r2SCAN run on ordered Hg0.5Zn0.5SnSb2 (space group #82) finished: unit cell volume (16 atoms) = 531.3 Å³
GFN1-xTB (tight binding) run on WSi4C5 (space group #160) finished: unit cell volume (hexagonal axes) = 352.8 Å³, number of formula units Z = 3
PBE run on OsSnO (space group Pmn21) (remark: doubtful: it relaxed to a cell whose proportions differ from the given one's by over 8%) finished: unit cell volume = 102.2 Å³, number of formula units Z = 2
r2SCAN run on Mg2RhSi (space group #194) finished: unit cell volume = 133.4 Å³, number of atoms in the cell = 8
LDA run on KLiTlSb (space group #160) finished: unit cell volume (hexagonal axes, 12 atoms) = 353.2 Å³
GFN1-xTB (tight binding) run on TiSi5N8 (space group I-4) finished: unit cell volume (28 atoms) = 291.2 Å³, volume per atom = 10.40 Å³
LDA run on SrNiGa3 (space group #107) finished: unit cell volume = 180.8 Å³, number of atoms in the cell = 10
PBEsol run on YIrGe (space group #62) finished: unit cell volume (12 atoms) = 219.0 Å³
r2SCAN+D3(BJ) run on Cu2GeO3 (space group Cc) finished: unit cell volume (Z = 4) = 292.5 Å³
PET-OMat-S (machine-learned potential) run on Sn3WO8 (space group Immm) finished: unit cell volume = 301.5 Å³, number of atoms in the cell = 24
r2SCAN run on AuAlO2 (space group R-3m) finished: unit cell volume (hexagonal axes) = 133.6 Å³, number of atoms in the cell = 12
SCAN run on CuHgF7 (space group #4) finished: unit cell volume (Z = 2) = 249.5 Å³
HSE06 run on Nb2WSi6 (space group #21) finished: unit cell volume (Z = 2) = 252.4 Å³, volume per atom = 14.02 Å³
r2SCAN run on IrAsTe (space group P213) finished: unit cell volume (Z = 4) = 238.6 Å³, volume per atom = 19.88 Å³
PBEsol run on orthorhombic RhGe finished: unit cell volume (Z = 4) = 118.6 Å³
revPBE0+SOC run on ordered Rb2PtSTe0.5Se0.5 (space group #8) finished: unit cell volume (20 atoms) = 614.6 Å³, volume per atom = 30.73 Å³
PBEsol run on NiCu2Al3 (space group #123) finished: unit cell volume (Z = 1) = 74.81 Å³
PBEsol run on ordered Al1.5In0.5O3 (space group #7) finished: unit cell volume = 184.1 Å³, number of atoms in the cell = 20
PBEsol run on NbB4 (space group #71) finished: unit cell volume (Z = 2) = 89.65 Å³
PBEsol run on SrAuSn (space group #129) finished: unit cell volume = 165.2 Å³, number of atoms in the cell = 6
SOGGA run on Zr4Cd (space group C2/m) finished: unit cell volume (10 atoms) = 217.3 Å³
PET-OMat-S (machine-learned potential) run on CuIn6Sb2 (space group #189) finished: unit cell volume = 237.4 Å³, number of atoms in the cell = 9
r2SCAN run on CsAlO2 (space group #64) finished: unit cell volume = 593.9 Å³, number of formula units Z = 8
r2SCAN run on LaRhSb (space group #62) finished: unit cell volume (Z = 4) = 282.2 Å³